Calculated properties

IrRh$_2$Ti$_3$ [#123] by r2SCAN meta-GGA -> interband ε2 (3 eV) 23, interband ε2 (5 eV) 13
C15H11NO2S [P-1] by r²SCAN+rVV10 -> quadrupole coupling size (S) 57.4 MHz, highest NQR line (S) 31.6 MHz
GaN–Al$_{0.8125}$Ga$_{0.1875}$N heterointerface on a (0001) GaN substrate by HSE06 + SOC -> electron barrier from the first layer into the second 1.02 eV, calculated first layer's gap 3.22 eV, calculated second layer's gap 4.67 eV
ordered In$_{0.5}$Al$_{0.5}$Sb [#122] by r²SCAN+rVV10 and r²SCAN (remark: signs depend on the cell's orientation) -> piezoelectric strain coefficient (d14) -2.0 pC/N, piezoelectric strain coefficient (d36) -2.7 pC/N
Cl$_4$Li$_2$V [#65] by r²SCAN+U -> bulk modulus 27 GPa
Cr$_3$O$_{24}$S$_6$Zn [#146] by HSE06 hybrid DFT -> sizes of the largest moments within atomic spheres (Cr) 2.46 μB
HP-bismuth trioxide, (10-10) surface by r2SCAN meta-GGA -> surface ionization energy 5.57 eV
AuLi$_2$Sb [#216], +1.5% strain applied along the [110] axis by DFT-LDA -> calculated band gap 0.00 eV
polar orthorhombic hafnium dioxide [#29], Sc–Ta defect pair ($\mathrm{Sc_{Hf}}$–$\mathrm{Ta_{Hf}}$) by HSE06 hybrid DFT (remark: some electrons of Sc_Hf–Ta_Hf(-8) may be the host's own; Sc_Hf–Ta_Hf(-8) may not be converged; some electrons of Ta_Hf(-5) may be the host's own; Ta_Hf(-5) may not be converged) -> binding energy (positive if they attract) (Sc_Hf(-1) + Ta_Hf(-5) + 2 e⁻ → Sc_Hf–Ta_Hf(-8)) -0.38 eV
MoS$_2$ monolayer/Cr (100) interface by r²SCAN+rVV10 with HSE06 band edges (remark: the sheet didn't stay whole; this method failed a lab check: a barrier's change between two contacts, against spectra) -> electron barrier 0.992 eV, hole barrier 1.086 eV
L12 Rh$_3$Zr [#221], +3.6% (111) biaxial strain, out-of-plane dimension fixed by SCAN -> density of states within about 0.2 eV of the Fermi level 0.896 states/eV per atom, mean Fermi velocity 4.264 10⁵ m/s, energy relative to the unstrained cell 62.20 meV/atom, mean in-plane stress, positive in tension 16.83 GPa
GeAs2O4 [P21/c], interstitial As, in the growth that favours it most by r²SCAN with HSE06 band edges (remark: further charges may be stable) -> formation energy with Fermi level at valence band top (charge -3) 9.45 eV
CGeHf$_2$ [#160] by MACE-MPA-0 (machine-learned potential) -> lowest optical phonon at the zone centre (negative if imaginary) 88.67 cm⁻¹
Se$_2$Te$_5$Zn$_7$ [#12] by DFT (PBEsol) -> density 6.297 g/cm³, mean distance to the nearest neighbour 2.549 Å, lattice constant a 14.34 Å, lattice constant b 3.887 Å, lattice constant c 11.90 Å, β of the conventional cell 94.85 °
Al$_2$AsIn$_2$N$_3$ [#6], -3% (001) biaxial strain, out-of-plane dimension fixed by r2SCAN meta-GGA -> density of states within about 0.2 eV of the Fermi level 0.106 states/eV per atom, energy relative to the unstrained cell 27.15 meV/atom, mean in-plane stress, positive in tension -10.10 GPa
BiMg$_2$O$_4$ [#12] by r2SCAN meta-GGA -> resistivity times mean free path along worst axis 779 ×10⁻¹⁶ Ω m²